| formula | space group | method | result |
|---|---|---|---|
| InGa3Al4N2As6 | Cm | SevenNet-0 (machine-learned potential) | cell volume V 708.9 Å³; number of atoms in the cell 32; volume per atom 22.15 Å³ |
| CaLa2Ga3 | P4/mmm | HSE06 | cell volume (6 atoms) 156.5 Å³ |
| antifluorite Li2Se | - | PBEsol | cell volume V 210.3 Å³; number of formula units Z 4 |
| Pd5In2Cu | I4/mmm | HSE06 | unit-cell volume (Z = 2) 252.0 Å³ |
| AuAsO2 | P2_1/m | OFR2 | volume of the unit cell (8 atoms) 117.0 Å³ |
| CdIn2SiN4 | I-42m | PBEsol | cell volume V 216.1 Å³; number of atoms in the cell 16; volume per atom 13.51 Å³ |
| ordered ScP0.5Sb0.5 | P4/mmm | LDA+U | unit cell volume 83.36 Å³; number of atoms in the cell 4 |
| Na4Tl4Al6Si6O24BrF | P2 | r2SCAN | volume of the unit cell (Z = 1) 737.8 Å³; volume per atom 16.04 Å³ |
| In2BP2As | I-4m2 | PBEsol | volume of the conventional unit cell 250.0 Å³; number of formula units Z 2 |
| HfNb2Ir9 | P-3m1 | SevenNet-0 (machine-learned potential) | cell volume 183.5 Å³; number of formula units Z 1 |
| In4PAs3 | P-43m | optB88-vdW | volume of the conventional unit cell 233.4 Å³; number of formula units Z 1 |
| ScMg3 | I-43m | r2SCAN | volume of the conventional unit cell (32 atoms) 745.6 Å³; volume per atom 23.30 Å³ |
| Ba2ScRuO6 | I4/mmm | r2SCAN | cell volume V 540.0 Å³; number of formula units Z 4; volume per atom 13.50 Å³ |
| ScAu | Pm-3m | BLYP | unit-cell volume (2 atoms) 41.26 Å³ |
| CsHSe3 | P2_1 | PBEsol | unit cell volume 299.8 Å³; number of formula units Z 2; volume per atom 29.98 Å³ |
| LaAl | Cmcm | PBEsol | volume of the unit cell (16 atoms) 407.2 Å³ |
| BaZnOTe | P63mc | HSEsol | conventional cell volume (Z = 2) 200.4 Å³ |
| CaIrO3-type MgGeO3 | - | r2SCAN | conventional cell volume (Z = 4) 181.8 Å³ |
| Al3GaP2AsSb | Pmm2 | HSE06 | unit cell volume (8 atoms) 184.7 Å³ |
| Ca6Cu2N4SO | I4/mmm | MACE-MPA-0 (machine-learned potential) | unit-cell volume 461.5 Å³; number of formula units Z 2; volume per atom 16.48 Å³ |
| Ta4MoC5 | I4/m | r2SCAN | unit cell volume 219.6 Å³; number of atoms in the cell 20 |
| TiWS2Te2 | P-6m2 | rVV10 | unit cell volume 136.0 Å³; number of atoms in the cell 6; volume per atom 22.67 Å³ |
| Sr2ZrSnO6 | P4/mcc | SevenNet-l3i5 (machine-learned potential) | unit cell volume 281.9 Å³; number of atoms in the cell 20 |
| YNiSb | F-43m | MACE-MPA-0 (machine-learned potential) | cell volume V 259.6 Å³; number of atoms in the cell 12 |